The (100) surface of SrMgSi2 (Pnma) (ending in Sr over Si) was studied in DFT (r2SCAN), where its work function φ equals 3.1 eV.
Within DFT (r2SCAN), trigonal Ir1 Ni1 Sn2 (P3̄m1) is found to have a compression modulus of 140 GPa.
rhombohedral Ca1 Cl6 Sn1 (R3̄) was studied in DFT (PBEsol), where its Voigt–Reuss–Hill shear modulus equals 12.18 GPa, its E_Hill equals 30.52 GPa, its single-crystal elastic constant C11 equals 33.50 GPa, its single-crystal elastic constant C12 equals 7.94 GPa and its single-crystal elastic constant C13 equals 16.22 GPa.
monoclinic C3 Cr2 Lu2 (C2/m) ((100) plane strained biaxially by +1.6%, remaining dimensions unchanged) was studied in DFT (PBEsol), where its E_strain equals 7.250 meV atom⁻¹ and its direction-averaged in-plane stress σ_ip (positive for tension) equals 5.770 GPa.
Gallium-site zirconium adjacent to gallium-site iron in monoclinic Ga₂O₃ was studied in hybrid DFT (HSE06), where its defect magnetic moment μ in the q = +1 state equals 5 μB and its defect magnetic moment μ in the q = 0 state equals 4 μB.
trigonal B2 Ca3 Ge1 Pd9 (P3̄m1) was studied in DFT (r2SCAN), where its electric field gradient V_zz at Ge equals -12.8 ×10²¹ V/m², its quadrupole asymmetry parameter for germanium equals 0.00, its abs(C_Q) for Ge equals 60.7 MHz, its highest nuclear quadrupole resonance frequency of germanium equals 10.1 MHz, its electric field gradient V_zz at B equals -0.17 ×10²¹ V/m² and its quadrupole asymmetry parameter for boron equals 0.00.
rhombohedral Ga3 Sb2 (R3̄m) was studied in hybrid DFT (HSE06), where its volume equals 23 Å³ per atom.
LaCuO3 (R-3c) was studied in r2SCAN+U, where its maximum on-site magnetic moment equals 0.79 μB, its magnetic polarization J equals 0.00 T and its energy gain of the FM state over the most stable alternative spin configuration equals -184 meV per magnetic atom.
Within r2SCAN+rVV10 with HSE06 band edges, cesium-site barium in orthorhombic As1 Cs3 S4 (Pnma) (8d (0.04, 0.54, 0.3), at the defect's most favourable chemical potentials) (remark: further charges may be stable) is found to have a formation energy E_f of the defect with charge +1 for a Fermi level at the top of the valence band of -1.40 eV.
Within DFT (r2SCAN), orthorhombic B2 Li2 Rh3 (Pbam) is found to have an intensity reflection coefficient at 450 nm of 42 %, an intensity reflection coefficient at 550 nm of 49 %, an intensity reflection coefficient at 633 nm of 49 % and an intensity reflection coefficient at 650 nm of 49 %.
Within DFT (r2SCAN), matlockite-type EuOCl is found to have a G of 36.6 GPa, an E-modulus of 94.0 GPa, a Poisson's ratio ν of 0.29, a ρ of 6.32 g/cc, an inverse volume compressibility of 67.7 GPa and a universal anisotropic index of 0.80. In the lab, it shows a density of 6.42 g/cm³.
rhombohedral In3 Sr4 (R3̄) was studied in DFT (r2SCAN), where its intensity reflection coefficient at 450 nm equals 52 %, its intensity reflection coefficient at 550 nm equals 56 %, its intensity reflection coefficient at 633 nm equals 59 % and its intensity reflection coefficient at 650 nm equals 60 %.
Within DFT (r2SCAN), B20 MnSi (P213) (+0.5% biaxial strain in the (110) plane) is found to have a calculated bandgap of 0.0 eV. When unstrained MnSi (P213) is measured, the band gap is 0 eV (a metal, no gap).
Within r2SCAN+U, rhombohedral Fe1 Ni2 O6 Sb1 (R3) (T = 300 K) is found to have a cubic anharmonic force as a percentage of the harmonic force at classical thermal displacements of 15, a percentage contribution of four-phonon processes to the scattering of heat-carrying phonons of 3 and a coherence contribution to lattice thermal conductivity in percent of 2.
A neutral oxygen monovacancy (site 5 of 5) in γ-PbGe₄O₉ (28-atom host supercell, chemical potentials taken from the elemental phases) was studied in MACE-MPA-0 (machine-learned potential), where its ΔE_f equals 3.2 eV.
Within hybrid DFT (HSE06), a gallium antimonide (110) [F4̄3m]/CdZnTe₂(100) [P4̄m2] [zincblende (110)] stack, coincidence cell 3 (remark: this method missed its lab check) is found to have a hole barrier from GaSb into CdZnTe₂ of 0.74 eV and an electron barrier from CdZnTe₂ into GaSb of -0.14 eV.
tetragonal ordered Cu₃In₀.₂Al₀.₈ (P4/mmm) was studied in DFT (r2SCAN), where its reflectance dip wavelength equals 570 nm and its reflectance at the dip equals 41 %.
Within DFT (r2SCAN), the (11-1) surface of ZrNF (P21/c) (ending in F over N, from the bulk band edges) is found to have an E_vac − E_VBM of 5.6 eV.
Within r2SCAN+rVV10, monoclinic Ba1 Br4 Cs1 Cu1 (P2₁/m) is found to have an electron m* (∥ b) of 0.35 m_0, a conduction-band effective mass at 9° from the c axis of 0.39 m_0 and a m_e* at 9° from the (100) plane normal of 0.51 m_0.
Within r2SCAN + spin-orbit coupling, holes in the valence band of trirutile-type Li₂GeF₆ is found to have a thermoelectric power at 300 K and a carrier density of 1e+18 cm⁻³ of 658 μV K⁻¹, a thermoelectric power at 300 K and a carrier density of 1e+19 cm⁻³ of 460 μV K⁻¹, a thermoelectric power at 300 K and a carrier density of 1e+20 cm⁻³ of 266 μV K⁻¹ and a thermoelectric power at 300 K and a carrier density of 1e+21 cm⁻³ of 101 μV K⁻¹.
MnF4 (P21/c) was studied in r2SCAN+U+rVV10, where its B/G ratio equals 1.34, its longitudinal speed of sound equals 3.89 km/s, its transverse sound velocity equals 2.38 km/s, its average sound velocity equals 2.63 km/s, its Debye characteristic temperature equals 345 K and its lower limit of lattice thermal conductivity equals 0.94 W/mK.
Within hybrid DFT (HSE06), rhombohedral Ta4 Ti1 (R3̄m) ((0001) plane strained biaxially by -2.4%) is found to have a N(E) within ~0.2 eV of E_F of 1.116 states/eV per atom, an E_strain of 23.91 meV atom⁻¹ and a direction-averaged in-plane stress σ_ip (positive for tension) of -8.833 GPa.
Within DFT (r2SCAN), orthorhombic Ga1 Ni1 V4 (Cmmm) is found to have a Drude plasma frequency of 4.51 eV, an RMS Fermi velocity of 3.97 ×10⁵ m/s, a product of electrical resistivity ρ and carrier mean free path λ of 10.3 ×10⁻¹⁶ Ω m², a lowest plasma frequency ω_p of 3.02 eV, a ħω_p (max) of 5.11 eV and a ρλ along the most favorable axis of 7.96 ×10⁻¹⁶ Ω m².
Within r2SCAN+rVV10, tetragonal As1 Hg1 Li1 S4 (I4̄) is found to have a volume of 22 Å³ per atom.